{"compound": "Ag4SrSb2", "space_group": "R-3m", "system": "electron carriers", "method": "r²SCAN + spin-orbit coupling", "remark": "The undoped crystal's own electrons and holes change the coefficient by 10 μV/K or more up to 10²¹ per cm³ at 300 K, up to 10²¹ at 600 K and up to 10²¹ at 900 K, and the second set's often at heavier doping and lower temperature too. Those values hang on the overlap, and on giving electrons and holes the same relaxation time. r2SCAN can close a real gap. HSE06 gives these bands no gap", "Seebeck coefficient (1e+18 cm⁻³ doping, 300 K) [uV/K]": -10, "Seebeck coefficient (1e+19 cm⁻³ doping, 300 K) [uV/K]": -10, "Seebeck coefficient (1e+20 cm⁻³ doping, 300 K) [uV/K]": -11, "Seebeck coefficient (1e+21 cm⁻³ doping, 300 K) [uV/K]": -15}
{"compound": "Ti6CTe", "space_group": "R-3m", "method": "r²SCAN", "orbital-resolved DOS at E_F for Ti 3d (eV⁻¹ per Ti atom)": 0.80, "orbital-resolved DOS at E_F for C 2p (eV⁻¹ per C atom)": 0.033, "orbital-resolved DOS at E_F for Te 5s (eV⁻¹ per Te atom)": 0.019, "orbital-resolved DOS at E_F for Te 5p (eV⁻¹ per Te atom)": 0.049}
{"compound": "GaAlO3", "space_group": "Pna21", "system": "Mg on Ga's site, site 4a at 0.18 0.84 0.19, in the growth that favours it most", "method": "r²SCAN with HSE06 band edges", "remark": "further charges may be stable", "formation energy (charge +1, Fermi level at VBM) [eV]": 1.94, "formation energy (charge -1, Fermi level at VBM) [eV]": 2.97}
{"compound": "FeTcHfSb", "space_group": "F-43m", "method": "r²SCAN + spin-orbit coupling", "r2SCAN-calculated gap including spin-orbit effects [eV]": 0.60}
{"compound": "SnCaO3", "space_group": "C2/m", "method": "rVV10", "remark": "without LO-TO splitting", "highest Γ-point phonon frequency [cm-1]": 660}
{"compound": "Ti4ZrSe8", "space_group": "R-3m", "method": "r²SCAN", "DOS at E_F [per eV per atom]": 0.49}
{"compound": "Pd8MnSb2", "space_group": "Imm2", "method": "r²SCAN", "magnetic moment [μ_B/atom]": 0.0}
{"compound": "RhCoAgF6", "space_group": "P312", "method": "r²SCAN+U", "second-order elastic constant C11 [GPa]": 103, "second-order elastic constant C12 [GPa]": 62.4, "second-order elastic constant C13 [GPa]": 46.2, "second-order elastic constant C33 [GPa]": 50.8, "second-order elastic constant C44 [GPa]": 17.2, "second-order elastic constant C15 [GPa]": -4.4}
{"compound": "SnGe2O6", "space_group": "P-31m", "method": "rigid-ion Morse (force field)", "atomic volume [Å^3/atom]": 10}
{"compound": "CoFe3V4", "space_group": "P4/mmm", "method": "r²SCAN", "ΔH_f [eV atom⁻¹]": -0.1}
{"compound": "SrCa5P4", "space_group": "C2/m", "method": "r²SCAN+rVV10", "bulk/shear modulus ratio": 1.91, "longitudinal sound velocity [km/s]": 5.10, "sound velocity v_T (shear mode) [km/s]": 2.83, "Debye sound velocity v_D [km/s]": 3.15, "Θ_D [K]": 312, "minimum lattice thermal conductivity κ_min [W/(m·K)]": 0.66}
{"compound": "BaLaAuTeSe2", "space_group": "Cmcm", "system": "K on Ba's site, in the growth that favours it most", "method": "r²SCAN+rVV10 with HSE06 band edges", "defect formation enthalpy with the Fermi energy at midgap [eV]": -0.18}